Simulation summary

Within r2SCAN meta-GGA, ScInGa2 (P4/mmm, tetragonal) is found to have a conventional cell volume (4 atoms) of 75.56 Å³.
Within r2SCAN meta-GGA, Li2Ni2H3 (Cmmm) is found to have a unit cell volume (14 atoms) of 101.1 Å³ and a volume per atom of 7.220 Å³.
Within rigid-ion Morse (force field), Li8SiGeO8 (Amm2, orthorhombic) is found to have a cell volume V of 342.7 Å³, a number of formula units Z of 2 and a volume per atom of 9.520 Å³.
Within DFT (PBEsol), VRu7 (Fm-3m, cubic) is found to have a unit cell volume of 426.4 Å³, a number of formula units Z of 4 and a volume per atom of 13.33 Å³.
Sc3Sb2S (Immm, orthorhombic) was studied in DFT (PBEsol), where its volume of the unit cell equals 263.3 Å³ and its number of atoms in the cell equals 12.
Within r2SCAN meta-GGA, Pd5Ni (P-62m, hexagonal) is found to have a volume of the unit cell (Z = 1) of 86.70 Å³.
Within DFT (PBEsol), Ta5BSn3 (P63/mcm, hexagonal) is found to have a unit cell volume of 308.1 Å³ and a number of formula units Z of 2.
Within DFT (PBEsol), Hf2Cu2SnSiAsP (I212121, orthorhombic) is found to have a unit cell volume of 514.8 Å³ and a number of formula units Z of 4.
C15 LaMg2 was studied in DFT (PBE), where its unit cell volume equals 678.8 Å³ and its number of formula units Z equals 8.
Within RPBE, barium hexaboride (BaB6) (Pm-3m, cubic) is found to have a unit-cell volume (Z = 1) of 79.45 Å³.
BaMg2Sc2N4 (P4/m) was studied in r2SCAN meta-GGA, where its cell volume V equals 267.8 Å³ and its number of atoms in the cell equals 18.
Within r2SCAN+rVV10, C14H9N3O3 (P21, monoclinic) is found to have a cell volume V of 569.6 Å³, a number of atoms in the cell of 58 and a volume per atom of 9.820 Å³.
Within rev-vdW-DF2, WSSe (P-6m2, hexagonal) is found to have a conventional cell volume (6 atoms) of 116.9 Å³ and a volume per atom of 19.48 Å³.
Fe2TiAl (Fm-3m, cubic) was studied in r2SCAN meta-GGA, where its unit cell volume (16 atoms) equals 193.8 Å³.
Within PET-MAD-S 1.6 (machine-learned potential), Na3Bi2SbTe6 (C2/m, monoclinic) is found to have a cell volume V (24 atoms) of 784.2 Å³ and a volume per atom of 32.67 Å³.
Within DFT-LDA, NaLiSe2 (P-3m1, trigonal) is found to have a cell volume of 334.3 Å³ and a number of formula units Z of 4.
Within HSE06+D3(BJ), Ag2TiCl6 (R-3, rhombohedral) is found to have a unit cell volume (hexagonal axes) of 598.4 Å³, a number of atoms in the cell of 27 and a volume per atom of 22.16 Å³.
Within HSE06 hybrid DFT, LaIr2Zn2 (I4/mmm) is found to have a conventional cell volume of 187.0 Å³ and a number of formula units Z of 2.
Within DFT (PBEsol), HfTi2VO8 (P2/m) is found to have a unit cell volume of 128.3 Å³ and a number of atoms in the cell of 12.
Within r2SCAN+U, V7SiO20 (P-1) is found to have a volume of the unit cell (Z = 2) of 772.8 Å³.
Within revPBE+D3, cristobalite-type boron phosphate (I-4, tetragonal) is found to have a unit-cell volume (Z = 2) of 125.6 Å³ and a volume per atom of 10.47 Å³.
Ba2OPo (P4/nmm, tetragonal) was studied in DFT (PBEsol), where its unit-cell volume (8 atoms) equals 255.5 Å³ and its volume per atom equals 31.93 Å³.
hcp iron was studied in r2SCAN meta-GGA, where its conventional cell volume (2 atoms) equals 24.34 Å³.
Within optB88-vdW, cesium platinum iodide (Cs2PtI6) (Fm-3m, cubic) is found to have a volume of the unit cell of 1519 Å³ and a number of atoms in the cell of 36.
Within DFT (PBE), Sc2GaN3 (C2/m, monoclinic) is found to have a volume of the unit cell (24 atoms) of 263.9 Å³.
Within DFT (PBEsol), PbIn (R-3m, rhombohedral) is found to have a cell volume (hexagonal axes) of 166.7 Å³ and a number of formula units Z of 3.
Within r2SCAN meta-GGA, CuGePS (Pca21, orthorhombic) is found to have a unit cell volume (Z = 4) of 299.7 Å³.
Cd3ZnSeS3 (Pmm2, orthorhombic) was studied in Stillinger-Weber (force field), where its unit cell volume equals 194.3 Å³ and its number of formula units Z equals 1.
KPbTbCl6 (P-31c, trigonal) was studied in r2SCAN+rVV10, where its conventional cell volume equals 572.4 Å³ and its number of formula units Z equals 2.
Within r2SCAN+D3(BJ), K4SeSO6 (P3m1) is found to have a conventional cell volume (Z = 1) of 215.7 Å³.
Within B3LYP, B2 cobalt aluminide (Pm-3m, cubic) is found to have a volume of the conventional unit cell of 23.64 Å³, a number of formula units Z of 1 and a volume per atom of 11.82 Å³.
Within r2SCAN meta-GGA, La2Th2O7 (P-4m2, tetragonal) is found to have a unit-cell volume (11 atoms) of 180.7 Å³.